First-principles data

r²SCAN run on orthorhombic Al2 B2 Co1 Fe2 (Cmmm) finished: volume of the unit cell = 137.8 Å³, number of formula units Z = 2, volume per atom = 9.840 Å³
HSE06 run on orthorhombic Br4 Cs1 Li2 Rb1 (Amm2) finished: conventional cell volume = 539.2 Å³, number of formula units Z = 2
PBEsol run on hexagonal Co1 Ir1 Nb1 (P63/mmc) finished: cell volume (Z = 2) = 81.76 Å³
r2SCAN+rVV10 run on trigonal Cd1 Mg2 Sb2 (P3m1) finished: volume of the conventional unit cell (Z = 1) = 130.3 Å³, volume per atom = 26.07 Å³
HISS run on tetragonal Au1 V1 (P4/nmm) (remark: doubtful: the cell isn't fully relaxed) finished: volume of the conventional unit cell = 66.39 Å³, number of formula units Z = 2, volume per atom = 16.60 Å³
PBEsol run on tetragonal Ag1 La1 Na1 Y1 (P4mm) finished: unit cell volume (Z = 1) = 114.2 Å³
r2SCAN+D3(BJ) run on trigonal Hf1 S1 Se5 Sn2 (P3m1) finished: unit cell volume (Z = 1) = 229.0 Å³
r²SCAN run on orthorhombic Au1 Pd1 Sn8 (C222) finished: unit-cell volume = 495.7 Å³, number of atoms in the cell = 20
r²SCAN run on Ta8CN7 (Fm-3m) finished: volume of the conventional unit cell (64 atoms) = 685.4 Å³
HSE06 run on HfIrCo4 (F-43m) finished: volume of the unit cell = 316.0 Å³, number of formula units Z = 4
rVV10 run on rhombohedral Ca2 I2 Te1 (R-3m) finished: volume of the unit cell (hexagonal axes, Z = 3) = 556.5 Å³, volume per atom = 37.10 Å³
r²SCAN run on MgAgAs-type ScAuSn finished: conventional cell volume (12 atoms) = 270.1 Å³
PBEsol run on monoclinic Ag2 Na2 S1 Sb4 Se7 (Cm) finished: volume of the unit cell = 753.9 Å³, number of formula units Z = 2, volume per atom = 23.56 Å³
r²SCAN run on monoclinic O7 Si2 Y2 (P21/m) finished: unit cell volume (22 atoms) = 282.8 Å³
r²SCAN run on cubic Ir1 Nb6 Si1 (Pm-3) finished: cell volume V (8 atoms) = 134.6 Å³, volume per atom = 16.83 Å³
HSE06 run on tetragonal Ni2 Sn2 Sr1 (I4/mmm) finished: unit cell volume = 215.7 Å³, number of formula units Z = 2
r²SCAN run on orthorhombic As1 Ca2 Hg1 P1 (Cmc21) finished: conventional cell volume = 491.4 Å³, number of formula units Z = 4
r²SCAN run on orthorhombic Fe6 Ge6 Hf1 (Immm) finished: conventional cell volume (26 atoms) = 359.6 Å³
r²SCAN run on TcCo5In2 (I4/mmm) finished: unit-cell volume = 219.8 Å³, number of atoms in the cell = 16
SevenNet-l3i5 (machine-learned potential) run on BaYAs (I4/mmm) finished: cell volume = 351.1 Å³, number of atoms in the cell = 12
r²SCAN run on hexagonal Al3 Th1 (P63/mmc) finished: conventional cell volume (Z = 2) = 169.8 Å³
r2SCAN+D3(BJ)-ATM run on triclinic C12H8N2O4 (P-1) finished: cell volume V = 241.6 Å³, number of formula units Z = 1
PET-MAD-S 1.6 (machine-learned potential) run on rhombohedral As3 In8 P1 Sb4 (R3m) finished: unit-cell volume (hexagonal axes, 48 atoms) = 1498 Å³
PET-OMat-S (machine-learned potential) run on TaC (P63mc) finished: unit cell volume = 226.1 Å³, number of formula units Z = 8